DFT results

With an independent-particle absorption spectrum (r2SCAN, shifted to HSE06's gap), we obtain for 1T-hafnium disulphide a theoretical energy of the absorption threshold above the fundamental gap of 0.97 eV, an optical birefringence at 589 nm of 0.490 and a real part of the complex refractive index at 589 nm of 3.07. When it is measured, the refractive index is 2.49.